Simulation summary

Task: estimate the HSE06 + spin-orbit coupling result for holes in AgSb(SO4)2 (space group R-3).
Answer: Seebeck coefficient at 900 K (doping 1e+18 per cm³) 826 μV/K, Seebeck coefficient at 900 K (doping 1e+19 per cm³) 628 μV/K, Seebeck coefficient at 900 K (doping 1e+20 per cm³) 428 μV/K and Seebeck coefficient at 900 K (doping 1e+21 per cm³) 225 μV/K

Q: What does r2SCAN + spin-orbit coupling give for electrons as charge carriers in La3ScO6 (space group R-3, #148)?
A: The Seebeck coefficient at 900 K (doping 1e+18 per cm³) is -764 μV/K, the Seebeck coefficient at 900 K (doping 1e+19 per cm³) is -566 μV/K, the Seebeck coefficient at 900 K (doping 1e+20 per cm³) is -371 μV/K and the Seebeck coefficient at 900 K (doping 1e+21 per cm³) is -195 μV/K.

Task: estimate the r2SCAN + spin-orbit coupling result for positive charge carriers (holes) in rhombohedral Ba2BiSbO6.
Answer: Seebeck coefficient at 900 K (doping 1e+18 per cm³) 740 μV/K, Seebeck coefficient at 900 K (doping 1e+19 per cm³) 542 μV/K, Seebeck coefficient at 900 K (doping 1e+20 per cm³) 343 μV/K and Seebeck coefficient at 900 K (doping 1e+21 per cm³) 145 μV/K

Task: estimate the r2SCAN + spin-orbit coupling result for electrons as charge carriers in MgAl2SiN4 (space group I-42m, #121).
Answer: Seebeck coefficient at 900 K (doping 1e+18 per cm³) -521 μV/K, Seebeck coefficient at 900 K (doping 1e+19 per cm³) -325 μV/K and Seebeck coefficient at 900 K (doping 1e+20 per cm³) -148 μV/K

Task: estimate the HSE06 + spin-orbit coupling result for electrons as charge carriers in Zn2Sn2As3P (space group C2, #5).
Answer: Seebeck coefficient at 900 K (doping 1e+18 per cm³) -345 μV/K, Seebeck coefficient at 900 K (doping 1e+19 per cm³) -199 μV/K and Seebeck coefficient at 900 K (doping 1e+20 per cm³) -168 μV/K

Q: What does r2SCAN + spin-orbit coupling give for positive charge carriers (holes) in Bi4Ta2O11 (space group P-1, #2) (remark: The holes are so heavy that they may hop rather than move in bands, which the calculation assumes)?
A: The Seebeck coefficient at 900 K (doping 1e+18 per cm³) is 785 μV/K, the Seebeck coefficient at 900 K (doping 1e+19 per cm³) is 586 μV/K, the Seebeck coefficient at 900 K (doping 1e+20 per cm³) is 388 μV/K and the Seebeck coefficient at 900 K (doping 1e+21 per cm³) is 188 μV/K.

Task: estimate the HSE06 + spin-orbit coupling result for holes in YMgInS4 (space group Imma).
Answer: Seebeck coefficient at 900 K (doping 1e+18 per cm³) 745 μV/K, Seebeck coefficient at 900 K (doping 1e+19 per cm³) 546 μV/K, Seebeck coefficient at 900 K (doping 1e+20 per cm³) 350 μV/K and Seebeck coefficient at 900 K (doping 1e+21 per cm³) 165 μV/K

Q: What does r2SCAN + spin-orbit coupling give for electrons as charge carriers in Ba2Lu2O5 (space group Ima2, #46)?
A: The Seebeck coefficient at 900 K (doping 1e+18 per cm³) is -561 μV/K, the Seebeck coefficient at 900 K (doping 1e+19 per cm³) is -364 μV/K, the Seebeck coefficient at 900 K (doping 1e+20 per cm³) is -179 μV/K and the Seebeck coefficient at 900 K (doping 1e+21 per cm³) is -50 μV/K.